r2SCAN gives CaMg12Zn5 in Immm a real part of the dielectric function at 633 nm of -26 and an ε_2 at 633 nm of 17. r2SCAN+rVV10 gives SrCaI4 in P2/m, No. 10 a Ca–I nearest-neighbor distance of 3.13 angstrom and a Sr–I nearest-neighbor distance of 3.26 angstrom. r2SCAN gives CaLa2Au6 in P6/mmm a calculated energy gap including spin-orbit interaction of 0.00 eV. r2SCAN predicts that bismuth copper oxyselenide in P4/nmm, No. 129 has a ΔH_f of -0.7 eV atom⁻¹. r2SCAN gives Y6Ag5Ga in Cmmm, No. 65 a real part of the dielectric function at 633 nm of -2.6 and an ε_2 at 633 nm of 9.7. a dielectric-dependent hybrid + SOC predicts that the β-(Al0.375Ga0.625)2O3/β-(Al0.25Ga0.75)2O3 heterojunction, pseudomorphic on β-Ga2O3(001) has a CBM of β-(Al0.25Ga0.75)2O3 relative to β-(Al0.375Ga0.625)2O3 of -0.230 eV, a calculated band gap E_g of β-(Al0.375Ga0.625)2O3 of 5.71 eV and a calculated band gap E_g of β-(Al0.25Ga0.75)2O3 of 5.39 eV. r2SCAN+rVV10 predicts that C14H8Cl2N2O in P-1 has an average C Bader charge of 0.17 e, an average H Bader charge of 0.08 e, an average O Bader charge of -0.78 e, an average N Bader charge of -0.90 e and an average Cl Bader charge of -0.22 e. r2SCAN gives Ca3Si9B36C in R3m (at 600 K) a lattice thermal conductivity (κ_l) along [100] of 15 W/mK, a lattice thermal conductivity along the b axis of 15 W/mK and a κ_L along c of 14 W/mK. r2SCAN gives Zr2NiIn5 in P4_2/mnm, No. 136 a N(E_F) of 0.36 per eV per atom. r2SCAN predicts that Y3Pt8Ga6 in P-6m2 has a magnetic moment of 0.0 μ_B/atom. r2SCAN gives Ir2PdZn9 in P4/mmm, No. 123 a 11 component of the elastic stiffness tensor in Voigt notation of 192 GPa, a 12 component of the elastic stiffness tensor in Voigt notation of 134 GPa, a 13 component of the elastic stiffness tensor in Voigt notation of 132 GPa, a 33 component of the elastic stiffness tensor in Voigt notation of 194 GPa, a 44 component of the elastic stiffness tensor in Voigt notation of 75.7 GPa and a 66 component of the elastic stiffness tensor in Voigt notation of 79.2 GPa. r2SCAN predicts that TiMoAl6 in P4/mmm, No. 123 has a V_zz(Ti) of -2.55 ×10²¹ V/m², a quadrupole asymmetry parameter for titanium of 0.00, a Ti quadrupolar coupling constant C_Q (absolute value) of 15.2 MHz, a highest zero-field quadrupole resonance frequency of the Ti nuclei of 3.26 MHz, a V_zz(Mo) of -14.4 ×10²¹ V/m² and a quadrupole asymmetry parameter for molybdenum of 0.00. HSE06+D3 predicts that C11H15BF2 in P-1 has a magnetic moment of 0.0 μ_B/atom. r2SCAN with HSE06 band edges predicts that N_i in Sr2PO3N in Pnma, No. 62 has a number of unpaired electrons in the +2 charge state of 1, a number of unpaired electrons in the 0 charge state of 1, a number of unpaired electrons in the -1 charge state of 0.00 and a number of unpaired electrons in the -3 charge state of 0.00. r2SCAN gives Cs2Rb3UO6 in C2/m, No. 12 an average electron effective mass of 4.60 m0. r2SCAN + SOC gives WMn2B4 in Immm, No. 71 an orbital magnetic moment of tungsten with spins along the a axis of 0.000 μB, an orbital magnetic moment of manganese with spins along the a axis of 0.029 μB and a Mn orbital magnetic moment (spin quantization axis along b) of 0.033 μB. r2SCAN+rVV10 gives Bi2Te2S in R3m a square root of the per-axis mean-square displacement (MSD) of Bi at 0 K of 0.038 angstrom, a square root of the per-axis mean-square displacement (MSD) of Te at 0 K of 0.040 angstrom and a square root of the per-axis mean-square displacement (MSD) of S at 0 K of 0.058 angstrom. r2SCAN predicts that MgZnS2 in Pmn2_1, No. 31 has an atomic volume of 21 A^3/atom. HSE06 predicts that K2HgCl2F2 in Pbam, No. 55 has a calculated smallest direct gap of 3.91 eV, a calculated energy gap including spin-orbit interaction of 3.87 eV and a calculated lowest direct bandgap including spin-orbit interaction of 3.87 eV. HSE06 predicts that F on O's site next to a vacancy of Ge in rutile GeO2 in P42/mnm (remark: the host may rearrange around F_O–v_Ge(0); F_O–v_Ge can rearrange into a lower defect; v_Ge(0) can rearrange into a lower defect; the host may rearrange around v_Ge(0); v_Ge can rearrange into a lower defect) has an association energy for neutral defects (> 0 is attractive) of 3.86 eV. r2SCAN predicts that the (310) surface of Ti3Co5B2 in P4/mbm (ending in half a plane of Co over 2 Co, 2 Co, CoB, Ti, Ti, Ti2Co2B2, Ti, Ti, CoB, 2 Co, 2 Co, 2 Co and CoB) has an electron work function of 4.4 eV. r2SCAN+rVV10 and r2SCAN predicts that Sr2CaS3 in P-3m1, No. 164 has an electron–LO-phonon coupling constant α_e of 1.65, an electron polaron stabilization energy of 65 meV, a polaron mass for electrons of 0.59 m0, a hole–LO-phonon Fröhlich coupling α_h of 2.19, a h⁺ polaron binding energy of 87 meV and a m_pol (holes) of 1.3 m0. r2SCAN + SOC gives electrons in K2Pb2Ge2O7 in P-3 a 300 K Seebeck coefficient when doped to 1e+18 carriers per cubic centimeter of -495 μV K⁻¹, a 300 K Seebeck coefficient when doped to 1e+19 carriers per cubic centimeter of -299 μV K⁻¹, a 300 K Seebeck coefficient when doped to 1e+20 carriers per cubic centimeter of -126 μV K⁻¹ and a 300 K Seebeck coefficient when doped to 1e+21 carriers per cubic centimeter of -44 μV K⁻¹. r2SCAN gives La3Sn in I4/mmm a V_zz(Sn) of 7.03 ×10²¹ V/m² and a quadrupole asymmetry parameter for tin of 0.00. r2SCAN gives AgZn2F6 in P4_2/mnm, No. 136 a V_zz(Ag) of 25.3 ×10²¹ V/m², a quadrupole asymmetry parameter for silver of 0.21, a V_zz(Zn) of -4.09 ×10²¹ V/m², a quadrupole asymmetry parameter for zinc of 0.53, a Zn quadrupolar coupling constant C_Q (absolute value) of 12.1 MHz and a highest zero-field quadrupole resonance frequency of the Zn nuclei of 3.45 MHz. r2SCAN gives Y4Pd3Zn in Pmm2 a K_0 of 81 GPa. r2SCAN predicts that KPbHF6 in P1, No. 1 has a ΔE_hull of 47 meV per atom, an atomisation energy per atom of 3.48 eV atom⁻¹, a crystallographic density D_x of 4.39 g/cm³ and a DFT+SOC formation energy of -2.193 eV atom⁻¹. r2SCAN gives Co6Mg3Al2Si in Immm, No. 71 (pressure: 1.5 GPa) a N(E) within ~0.4 eV of E_F of 0.409 states/eV per atom. r2SCAN gives Y3Pd2Ga4 in C2/m, No. 12 an Y 4d projected DOS at the Fermi level (states/eV per Y atom) of 0.39, a Pd 4d projected DOS at the Fermi level (states/eV per Pd atom) of 0.11, a Ga 4s projected DOS at the Fermi level (states/eV per Ga atom) of 0.014 and a Ga 4p projected DOS at the Fermi level (states/eV per Ga atom) of 0.23. r2SCAN+rVV10, an upper bound predicts that Ge5P12Se5 in P2_1/m, No. 11 has a potential well depth ΔE of the polar state of 0.0 meV per atom and a polarization switching barrier of 0.0 meV per atom. r2SCAN + SOC gives Ni8Ir2Ge in C2/m, No. 12 a magneto-crystalline anisotropy energy density K_MCA of 1.02 MJ/m³, a magnetocrystalline anisotropy (MCA) of 0.080 meV per magnetic atom, an anisotropy field B_a of 6.1 T, a dimensionless magnetic hardness (κ) of 2.68, an upper limit of the energy product of 35 kJ/m³ and a spin magnetisation of 0.42 T. r2SCAN+rVV10 predicts that HfGeS4 in Cmc2_1, No. 36 (evaluated at temperature T = 600 K) has a median heat-carrier speed in the least thermally conductive direction of 1.3 km/s and a τ_median of heat carriers along the axis of smallest κ of 37 ps.